DFT results

## Nb$_4$N$_5$ [I4/m], isolated Cu solute atom
DFT-r2SCAN results
remark: it replaces Nb
enthalpy of dissolution per solute atom at saturation: 1.28 eV
ΔV on adding the solute: 0.5 Å³ per solute atom

## Ti$_3$O [P$\bar{3}$1c], isolated Mn solute atom
DFT-r2SCAN results
remark: it replaces Ti
enthalpy of dissolution per solute atom at saturation: 1.11 eV
ΔV on adding the solute: -1.1 Å³ per solute atom
μ$_{solute}$: 3.4 μB